formula; symmetry; functional; result
YCu6Ge2; P4/mmm; DFT (r2SCAN); unit cell volume (Z = 1) 130.0 Å³
Zn6Se5Te; P3m1; Stillinger-Weber (force field); "unit cell volume (Z = 1) 286.0 Å³; volume per atom 23.84 Å³"